r2SCAN with spin–orbit coupling gives ordered Sn0.875Ge0.125O2 [Immm] a undoped carriers of each sign (900 K) of 8.3e+14 per cm³.
HSE06 gives CsMn3O6 [C2/m] a sizes of the largest moments within atomic spheres (Mn) of 3.32 μB.
HSE06 gives RuPdPt6Ge4 [Pm] a calculated band gap of 0.00 eV.
r2SCAN+rVV10 predicts that NaIrSeS [P3m1] has a magnetic moment of 0.00 μB/atom.
r2SCAN with HSE06 band edges gives the Li vacancy (VLi) in Li3DySb2 [P-3m1] (site 1a at 0 0 0, in the growth that favours it most) (remark: Its formation energy is below zero at every Fermi level, so either the crystal takes up this defect in bulk, or a competing phase that would limit it isn't listed) a formation energy with Fermi level at valence band top (charge 0) of -0.18 eV and a formation energy with Fermi level at valence band top (charge -1) of -0.17 eV.
r2SCAN+rVV10 predicts that the (10-1) surface of BaSrSiS4 [P21/m] (ending in Sr over S) has a surface energy of 0.42 J/m2.
r2SCAN gives Sr3Mg2Zn9 [Immm] a plasma frequency of 3.61 eV, a rms Fermi velocity of 5.18 ×10⁵ m/s, a resistivity times mean free path of 21.8 ×10⁻¹⁶ Ω m², a lowest plasma frequency of 3.35 eV, a highest plasma frequency of 4.07 eV and a resistivity times mean free path along best axis of 17.1 ×10⁻¹⁶ Ω m².
r2SCAN+U predicts that K3MnF6 [P21/c] has a bulk over shear modulus of 4.30, a longitudinal sound speed of 4.26 km/s, a transverse sound speed of 1.80 km/s, a mean sound speed of 2.03 km/s, a Debye temperature of 237 K and a minimum lattice thermal conductivity of 0.67 W/(m K).